Computed values

compound; space group; method; mean Bader basin volume V_Bader of Sc [Å3]; mean Bader basin volume V_Bader of Zr [Å3]; mean Bader basin volume V_Bader of P [Å3]
ScZrP (scandium zirconium phosphide); Pnma; r2SCAN; 11.7; 18.7; 24.4